First-principles data

* holmium scandium indium telluride Ho$_2$ScIn$_3$Te$_6$ (#12): r2SCAN+rVV10 Fermi-level DOS including spin-orbit effects 0.06 per eV per atom
* rubidium gold hydride Rb$_7$Au$_5$H$_2$ (#71): DFT (r2SCAN) Fermi-level DOS including spin-orbit effects 0.32 per eV per atom
* intermetallic W$_2$Mo$_8$Cr (#12): DFT (r2SCAN) Fermi-level DOS including spin-orbit effects 0.51 per eV per atom
* MgPt2Ag (P4/mmm): DFT (r2SCAN) Fermi-level DOS including spin-orbit effects 0.46 per eV per atom